Formula	Symmetry	Method	Remark	Result
C₁₃H₁₄F₃NO₃	P2₁, no. 4	r²SCAN+rVV10	-	cell volume (Z = 2) 633.8 Å³
NiCO₃	R-3c, no. 167	MACE-MPA-0 (machine-learned potential)	-	cell volume (hexagonal axes) 275.3 Å³; number of atoms in the cell 30
SnSiSe₄	C2, no. 5	PET-MAD-S 1.6 (machine-learned potential)	-	cell volume 752.1 Å³; number of atoms in the cell 24; volume per atom 31.34 Å³
ZrPt2Ga	P63/mmc	r2SCAN	-	cell volume 137.7 Å³; number of atoms in the cell 8
Mg₂TiCN₄	C2/c, no. 15	r²SCAN+rVV10	-	cell volume (Z = 4) 319.7 Å³
V₃GeS₈	Immm, no. 71	r2SCAN	-	cell volume (24 atoms) 445.3 Å³
GaAgSSe	I2₁2₁2₁, no. 24	PBEsol	-	cell volume (16 atoms) 360.1 Å³; volume per atom 22.51 Å³
yttrium lutetium oxide YLuO₃	P3m1, no. 156	SevenNet-l3i5 (machine-learned potential)	-	cell volume 66.65 Å³; number of formula units Z 1; volume per atom 13.33 Å³
Ac2MnFeO6	C2/m	r²SCAN+U	-	cell volume (Z = 2) 255.0 Å³; volume per atom 12.75 Å³
TeCl4	C2/c	r²SCANh	-	cell volume 2573 Å³; number of atoms in the cell 80; volume per atom 32.16 Å³
strontium calcium arsenide Sr₇CaAs₄	R3m, no. 160	PET-MAD-S 1.6 (machine-learned potential)	-	cell volume (hexagonal axes) 1552 Å³; number of atoms in the cell 36
Zr₂Hf₂Si₃GeO₁₆	P-4m2, no. 115	PBEsol	-	cell volume 264.3 Å³; number of formula units Z 1
In4Te3	Pnnm	PBE	-	cell volume 945.3 Å³; number of atoms in the cell 28
yttrium iron iodide YFeI	P6₃/mmc, no. 194	r²SCAN+rVV10	-	cell volume 316.2 Å³; number of atoms in the cell 12
Bi₂Sc₆SbS₃	C2/m, no. 12	MACE-MPA-0 (machine-learned potential)	-	cell volume 520.6 Å³; number of formula units Z 2; volume per atom 21.69 Å³
thallium aluminum fluoride Tl₃AlF₆	I4/m, no. 87	r²SCAN+rVV10	-	cell volume (20 atoms) 335.4 Å³
L12 Al₃Zr	-	HSE06	-	cell volume 68.16 Å³; number of atoms in the cell 4
aluminum niobium oxide AlNbO₄	I-4m2, no. 119	PBEsol	-	cell volume (Z = 2) 136.9 Å³
intermetallic Mg₈Ir₂MnCu	P422, no. 89	PBEsol	not the ground state	cell volume 219.2 Å³; number of formula units Z 1
orthorhombic perovskite FeNaF₃	-	SevenNet-l3i5 (machine-learned potential)	-	cell volume (20 atoms) 254.2 Å³
PaReO6	R-3	r2SCAN	-	cell volume (hexagonal axes) 369.8 Å³; number of formula units Z 3
CaSrBr₂F₂	P4mm, no. 99	r²SCAN+rVV10	-	cell volume (6 atoms) 122.5 Å³
V2RhCo	P4/mmm	r2SCAN	-	cell volume 49.71 Å³; number of atoms in the cell 4; volume per atom 12.43 Å³
europium iridium germanide EuIrGe₂	R-3m, no. 166	HSE12s	doubtful: it relaxed to a cell whose proportions differ from the given one's by over 8%	cell volume (hexagonal axes, Z = 3) 247.9 Å³
magnesium zinc oxide Mg₅Zn₂O₇	I4/mmm, no. 139	rigid-ion Morse (force field)	-	cell volume 263.0 Å³; number of formula units Z 2
Ge₅S₃Se₇	P3m1, no. 156	optB88-vdW	-	cell volume 342.9 Å³; number of formula units Z 1; volume per atom 22.86 Å³
gallium aluminum nitride GaAl₃N₄	P6₃mc, no. 186	HSE06	-	cell volume 169.9 Å³; number of formula units Z 2; volume per atom 10.62 Å³
galena (PbS)	Fm-3m, no. 225	PBEsol	-	cell volume 205.7 Å³; number of formula units Z 4
chromium titanium oxide CrTi₂O₇	P-1, no. 2	r²SCAN+rVV10	-	cell volume 245.2 Å³; number of formula units Z 2
Cd2HgTe3	Pmn21	r2SCAN	-	cell volume (Z = 2) 424.0 Å³
intermetallic Ru₂Pd₂Pt	P-3m1, no. 164	r2SCAN	-	cell volume (Z = 2) 144.3 Å³; volume per atom 14.43 Å³
molybdenum tungsten selenide Mo₃WSe₈	R3m, no. 160	r²SCAN+D3(BJ)	-	cell volume (hexagonal axes) 737.0 Å³; number of formula units Z 3; volume per atom 20.47 Å³